Simulation summary

K2Ti4Cr2O13 (space group C2/m)
functional: DFT-r2SCAN
remark: another spin order may be lower
magnetic moment: 4.01 μB/formula unit

copper chromium vanadium oxide (CuCrVO5) (space group C2/c)
functional: DFT-r2SCAN
total spin moment: 0.00 μB/formula unit

Dy-Cu-Al compound DyCuAl (space group P-62m)
functional: DFT-PBEsol
remark: other calculations of this phase find no net moment
magnetic moment: 4.83 μB per formula unit

lithium iron fluoride (LiFeF4) (space group Cmmm)
functional: r2SCAN+U
magnetic moment: 0.00 μB/formula unit

calcium cobalt arsenide (CaCo2As2) (space group I4/mmm)
functional: AM05
magnetic moment per formula unit: 1.29 μB

Rh-Cd-Zn compound Rh4CdZn4 (space group I4mm)
functional: DFT-r2SCAN
total magnetization per formula unit: 0.00 μB

magnesium tetraphosphide (MgP4) (space group P21/c)
functional: HSEsol
net magnetic moment: 0.00 μB per formula unit

Nb-Pt-Sn compound Nb2Pt3Sn3 (space group Imm2)
functional: DFT-r2SCAN
total spin moment: 0.00 μB per formula unit

lead palladium oxide (PbPd3O8) (space group Pm)
functional: DFT-r2SCAN
net magnetic moment: 0.00 μB per formula unit

MnIn2I4 (space group P21/m)
functional: r2SCAN+U+rVV10
total spin moment: 0.00 μB/formula unit

magnesium aluminum nitride (Mg3Al3N5) (space group P2/m)
functional: DFT-HSE06
total magnetic moment: 0.00 μB per formula unit

SrHf(BO3)2 (space group P21/m)
functional: DFT-r2SCAN
magnetic moment: 0.00 μB/formula unit